{"compound": "NiCu2Rb3F9", "space_group": "P-3m1", "method": "r2SCAN+U", "degree of spin polarisation at the Fermi energy [%]": -100}
{"compound": "Cu8O7", "space_group": "I-4m2", "method": "r2SCAN", "degree of spin polarisation at the Fermi energy [%]": -95}